Simulation summary

We ran r2SCAN on cubic Y3Te3S [I4132, No. 214] and found that its average interband ε2 from 800 to 2500 nm is 5.0, its mean absorption cross section per unit volume of a small sphere in water at wavelengths from 700 to 1350 nm is 8.7 μm² per μm³ and its mean absorption cross section per unit volume of a small sphere in water at wavelengths from 400 to 700 nm is 11.8 μm² per μm³.